Computed values

MgZnGa (P63/mmc) by PET-OMat-S (machine-learned potential) → unit cell volume 108.4 Å³, number of atoms in the cell 6
BiSbS2Te (P2/m) by PET-MAD-S 1.6+D3(BJ) (machine-learned potential) → unit cell volume (10 atoms) 277.2 Å³